Computed values

vdW-DF-cx run on delafossite AlAuO2 in R-3m, No. 166 finished: density = 9.52 g/cm³, energy relative to the most stable decomposition products = 22 meV/atom
r2SCAN meta-GGA run on RuNbB3 in Cmcm, No. 63 finished: hyperbolic bandwidth = 0.00 eV, C* value in CIELAB colour space = 2, L* colour parameter = 79, color coordinate a* = 0.00, b* component in CIE L*a*b* color space = 2, lowest plasma energy E_p over electric-field directions = 3.45 eV